When non-crystalline HfSiAlOxNy (Hf:Si:Al = 66:21:13, O:N = 90:10) is calculated with r2SCAN+rVV10 (remark: a learned potential made the glass), the ⟨Z*⟩ of Al is 3.03 e, the ⟨Z*⟩ of Hf is 4.80 e, the ⟨Z*⟩ of N is -2.81 e, the ⟨Z*⟩ of O is -2.28 e and the ⟨Z*⟩ of Si is 3.49 e. We ran DFT-r2SCAN on a (210) slab of ordered inverse spinel In2MgO4 [P4_122] (top layer a half layer of Mg2O4, then MgIn3O4, from the bulk band edges) and found that its valence band maximum below the vacuum level is 6.77 eV. When Ga2In5Y4 [P2/m] is calculated with DFT-r2SCAN, the Ga 4s electron count per atom (filled states) is 1.1, the occupied Ga 4s band center relative to the Fermi level is -6.71 eV, the Ga 4p electron count per atom (filled states) is 2.2 and the occupied Ga 4p band center relative to the Fermi level is -2.63 eV. When largely disordered AgNi on amorphous ZrO2 with 7 O/nm² between them is calculated with DFT-r2SCAN (remark: a learned potential made the glass; this method failed its lab check), the Φm,eff is 5.788 eV. We ran DFT-PBEsol on Al3BAs3Sb [Amm2] and found that its ΔHf is -0.14 eV atom⁻¹. When CoF3 [R-3c] is calculated with TM, the net magnetization is 0.89 μ_B/atom. We ran r2SCAN+rVV10 on Ti2ReHg [Fm-3m] and found that its net magnetization is 0.00 μ_B/atom. We ran DFT-r2SCAN on Ir4VTa3 [P2/m] and found that its Ta 5d PDOS at EF (states/eV/Ta atom) is 0.64, its V 3d PDOS at EF (states/eV/V atom) is 1.11 and its Ir 5d PDOS at EF (states/eV/Ir atom) is 0.31.